First-principles data

V2CoPt3 (space group Cmmm, no. 65) by r2SCAN -> energy above the ground-state hull 56 meV atom⁻¹, atomization energy per atom 5.66 eV atom⁻¹, Fermi-level density of states 0.72 per eV per atom, bare electronic specific heat coefficient γ 10.14 mJ/(mol K²), ρ 14.74 g cm⁻³, E_form (SOC) -0.470 eV atom⁻¹
KPb4O8 (space group Cm) by r2SCAN -> energy above the ground-state hull 20 meV atom⁻¹, atomization energy per atom 3.78 eV atom⁻¹, Fermi-level density of states 0.11 per eV per atom, bare electronic specific heat coefficient γ 3.4 mJ/(mol K²), ρ 7.79 g cm⁻³, E_form (SOC) -1.022 eV atom⁻¹
Cu3Ag (space group C2/m, no. 12) by r2SCAN -> energy above the ground-state hull 106 meV atom⁻¹, atomization energy per atom 3.53 eV atom⁻¹, Fermi-level density of states 0.29 per eV per atom, bare electronic specific heat coefficient γ 2.72 mJ/(mol K²), ρ 9.54 g cm⁻³
ScAu4In (space group Cmmm, no. 65) by r2SCAN -> energy above the ground-state hull 20 meV atom⁻¹, atomization energy per atom 3.89 eV atom⁻¹, Fermi-level density of states 0.35 per eV per atom, bare electronic specific heat coefficient γ 4.98 mJ/(mol K²), ρ 14.19 g cm⁻³, E_form (SOC) -0.546 eV atom⁻¹
SrSnN (space group P4/nmm, no. 129) by r2SCAN -> energy above the ground-state hull 53 meV atom⁻¹, atomization energy per atom 3.86 eV atom⁻¹, Fermi-level density of states 0.18 per eV per atom, bare electronic specific heat coefficient γ 1.29 mJ/(mol K²), ρ 5.76 g cm⁻³, E_form (SOC) -0.574 eV atom⁻¹
TiFe4Ni15 (space group P4/mmm) by r2SCAN -> energy above the ground-state hull 14 meV atom⁻¹, atomization energy per atom 4.84 eV atom⁻¹, Fermi-level density of states 0.59 per eV per atom, bare electronic specific heat coefficient γ 28.0 mJ/(mol K²), ρ 8.72 g cm⁻³
La2Mn3Si5 (space group P-1, no. 2) by r2SCAN -> energy above the ground-state hull 78 meV atom⁻¹, atomization energy per atom 4.60 eV atom⁻¹, Fermi-level density of states 0.49 per eV per atom, bare electronic specific heat coefficient γ 11.6 mJ/(mol K²), ρ 5.41 g cm⁻³
Ti6FeNi5 (space group P2/m, no. 10) by r2SCAN -> energy above the ground-state hull 50 meV atom⁻¹, atomization energy per atom 4.99 eV atom⁻¹, Fermi-level density of states 0.93 per eV per atom, bare electronic specific heat coefficient γ 26.3 mJ/(mol K²), ρ 6.60 g cm⁻³
SrY8 (space group Fmmm, no. 69) by r2SCAN -> energy above the ground-state hull 115 meV atom⁻¹, atomization energy per atom 3.75 eV atom⁻¹, Fermi-level density of states 1.06 per eV per atom, bare electronic specific heat coefficient γ 22.50 mJ/(mol K²), ρ 4.18 g cm⁻³
Ta2NbB4 (space group Immm, no. 71) by r2SCAN -> energy above the ground-state hull 0.0 meV atom⁻¹, atomization energy per atom 7.57 eV atom⁻¹, Fermi-level density of states 0.25 per eV per atom, bare electronic specific heat coefficient γ 4.13 mJ/(mol K²), ρ 11.41 g cm⁻³, E_form (SOC) -0.845 eV atom⁻¹
SrAu3In3 (space group Pmmn, no. 59) by r2SCAN -> energy above the ground-state hull 0.0 meV atom⁻¹, atomization energy per atom 3.31 eV atom⁻¹, Fermi-level density of states 0.34 per eV per atom, bare electronic specific heat coefficient γ 5.53 mJ/(mol K²), ρ 10.34 g cm⁻³, E_form (SOC) -0.573 eV atom⁻¹
Ca12Ag6Sn (space group Im-3, no. 204) by r2SCAN -> energy above the ground-state hull 55 meV atom⁻¹, atomization energy per atom 2.68 eV atom⁻¹, Fermi-level density of states 0.74 per eV per atom, bare electronic specific heat coefficient γ 33.1 mJ/(mol K²), ρ 3.59 g cm⁻³, E_form (SOC) -0.283 eV atom⁻¹
Mg2Ir3In (space group Cmmm, no. 65) by r2SCAN -> energy above the ground-state hull 63 meV atom⁻¹, atomization energy per atom 4.84 eV atom⁻¹, Fermi-level density of states 0.33 per eV per atom, bare electronic specific heat coefficient γ 4.62 mJ/(mol K²), ρ 13.27 g cm⁻³, E_form (SOC) -0.285 eV atom⁻¹
Sc6C3Se2 (space group C2/m, no. 12) by r2SCAN -> energy above the ground-state hull 0.0 meV atom⁻¹, atomization energy per atom 5.91 eV atom⁻¹, Fermi-level density of states 0.36 per eV per atom, bare electronic specific heat coefficient γ 9.3 mJ/(mol K²), ρ 4.06 g cm⁻³
La3Pt4Si2 (space group C2/m, no. 12) by r2SCAN -> energy above the ground-state hull 23 meV atom⁻¹, atomization energy per atom 6.10 eV atom⁻¹, Fermi-level density of states 0.53 per eV per atom, bare electronic specific heat coefficient γ 11.16 mJ/(mol K²), ρ 10.29 g cm⁻³, E_form (SOC) -1.204 eV atom⁻¹
Pd5Ag5Au2 (space group C2/m, no. 12) by r2SCAN -> energy above the ground-state hull 6 meV atom⁻¹, atomization energy per atom 3.57 eV atom⁻¹, Fermi-level density of states 0.31 per eV per atom, bare electronic specific heat coefficient γ 8.9 mJ/(mol K²), ρ 12.49 g cm⁻³, E_form (SOC) -0.098 eV atom⁻¹
Sc3AuAl2 (space group P4/mmm) by r2SCAN -> energy above the ground-state hull 37 meV atom⁻¹, atomization energy per atom 4.37 eV atom⁻¹, Fermi-level density of states 0.56 per eV per atom, bare electronic specific heat coefficient γ 7.92 mJ/(mol K²), ρ 5.52 g cm⁻³, E_form (SOC) -0.600 eV atom⁻¹
Rh2Ir2Cu (space group P-3m1, no. 164) by r2SCAN -> energy above the ground-state hull 76 meV atom⁻¹, atomization energy per atom 5.75 eV atom⁻¹, Fermi-level density of states 1.36 per eV per atom, bare electronic specific heat coefficient γ 16.05 mJ/(mol K²), ρ 15.92 g cm⁻³, E_form (SOC) 0.050 eV atom⁻¹
Ba4SrAg2 (space group P21/m) by r2SCAN -> energy above the ground-state hull 57 meV atom⁻¹, atomization energy per atom 2.35 eV atom⁻¹, Fermi-level density of states 0.91 per eV per atom, bare electronic specific heat coefficient γ 14.98 mJ/(mol K²), ρ 4.20 g cm⁻³
neptunium sesquisulfide (Np2S3) (space group Pnma, no. 62) by r2SCAN -> energy above the ground-state hull 0.0 meV atom⁻¹, atomization energy per atom 5.70 eV atom⁻¹, Fermi-level density of states 0.04 per eV per atom, bare electronic specific heat coefficient γ 0.45 mJ/(mol K²), ρ 8.21 g cm⁻³, E_form (SOC) -2.097 eV atom⁻¹; vs experimental value: density 8.9 g/cm³ (orthorhombic)
La3Ir2Pd2Si4 (space group Immm, no. 71) by r2SCAN -> energy above the ground-state hull 0.0 meV atom⁻¹, atomization energy per atom 5.88 eV atom⁻¹, Fermi-level density of states 0.61 per eV per atom, bare electronic specific heat coefficient γ 15.7 mJ/(mol K²), ρ 8.52 g cm⁻³, E_form (SOC) -1.067 eV atom⁻¹
Sr3MgIn3 (space group C2/m, no. 12) by r2SCAN -> energy above the ground-state hull 27 meV atom⁻¹, atomization energy per atom 2.52 eV atom⁻¹, Fermi-level density of states 0.77 per eV per atom, bare electronic specific heat coefficient γ 12.74 mJ/(mol K²), ρ 4.40 g cm⁻³
Cs2SrCuBr6 (space group P4/mmm) by r2SCAN+rVV10 -> energy above the ground-state hull 73 meV atom⁻¹, atomization energy per atom 3.29 eV atom⁻¹, Fermi-level density of states 0.10 per eV per atom, bare electronic specific heat coefficient γ 2.3 mJ/(mol K²), ρ 4.26 g cm⁻³
YMgGe (space group I4/mmm, no. 139) by r2SCAN -> energy above the ground-state hull 0.0 meV atom⁻¹, atomization energy per atom 3.99 eV atom⁻¹, Fermi-level density of states 0.33 per eV per atom, bare electronic specific heat coefficient γ 2.37 mJ/(mol K²), ρ 4.63 g cm⁻³